Simulation summary

[DFT (r2SCAN)] GdPPt [No. 187]: cell volume = 58.26 Å³, number of atoms in the cell = 3
[DFT (r2SCAN)] Pb2CSn [Ama2]: unit cell volume = 419.7 Å³, number of atoms in the cell = 16
[DFT (r2SCAN)] Ag2In2SSeTe2 [No. 1]: volume of the unit cell = 239.5 Å³, number of formula units Z = 1
[r²SCAN+rVV10] N2Ti3 [No. 160]: unit cell volume (hexagonal axes, 15 atoms) = 168.5 Å³, volume per atom = 11.24 Å³
[PET-MAD-S 1.6 (machine-learned potential)] AgPbSc [No. 216]: cell volume (Z = 4) = 287.1 Å³
[DFT (r2SCAN)] Au2ScSi2Y [No. 187]: conventional cell volume (6 atoms) = 113.4 Å³
[PET-OMAD-S (machine-learned potential)] cubic CaZrO3 [Pm-3m]: cell volume (Z = 1) = 68.68 Å³, volume per atom = 13.74 Å³
[DFT (r2SCAN)] L21 MnPd2Sb: unit-cell volume (Z = 4) = 267.8 Å³